{"compound": "Ti-Tc-Cu compound Ti2TcCu", "space_group": "Fm-3m", "method": "DFT (r2SCAN)", "unit cell volume (16 atoms) [Å³]": 232.0}
{"compound": "rubidium tantalum niobium oxide Rb2TaNbO6", "space_group": "Imm2", "method": "hybrid DFT (HSE06)", "volume of the conventional unit cell [Å³]": 270.4, "number of formula units Z": 2}
{"compound": "Ge2Si13Sn", "space_group": "P-42m", "method": "MACE-MPA-0 (machine-learned potential)", "unit cell volume [Å³]": 346.2, "number of formula units Z": 1, "volume per atom [Å³]": 21.64}
{"compound": "gallium aluminum nitride Ga2AlN3", "space_group": "P3m1", "method": "PET-MAD-S 1.6 (machine-learned potential)", "volume of the conventional unit cell (Z = 1) [Å³]": 66.38}
{"compound": "SnGeSiN4", "space_group": "Cm", "method": "PET-OMAD-S (machine-learned potential)", "volume of the unit cell (Z = 4) [Å³]": 292.3}
{"compound": "cesium copper gallium arsenide Cs2CuGaAs2", "space_group": "Ibam", "method": "r²SCAN+rVV10", "unit cell volume [Å³]": 711.4, "number of atoms in the cell": 24}
{"compound": "Eu-Ir-Sn compound Eu3Ir4Sn4", "space_group": "I-43m", "method": "PBE+U", "cell volume V [Å³]": 540.3, "number of formula units Z": 2}
{"compound": "Y-Zn-Al compound Y2ZnAl", "space_group": "Fm-3m", "method": "DFT (PBEsol)", "volume of the unit cell [Å³]": 358.6, "number of atoms in the cell": 16}
{"compound": "SnVS2", "space_group": "R-3m", "method": "DFT (r2SCAN)", "unit cell volume (hexagonal axes, Z = 3) [Å³]": 247.7}
{"compound": "O3SiZn", "space_group": "Imm2", "method": "rigid-ion Morse (force field)", "cell volume (20 atoms) [Å³]": 181.8, "volume per atom [Å³]": 9.092}
{"compound": "CaNiSiO4·H2O", "space_group": "Cc", "method": "r²SCAN+U", "volume of the unit cell [Å³]": 424.4, "number of formula units Z": 4, "volume per atom [Å³]": 10.61}
{"compound": "Ni-Pd-Ga compound NiPd6Ga", "space_group": "Cmmm", "method": "DFT (r2SCAN)", "volume of the unit cell (16 atoms) [Å³]": 231.7}